- alpha-lithium alanate: r²SCAN+rVV10 unit-cell volume 263.0 Å³, number of atoms in the cell 24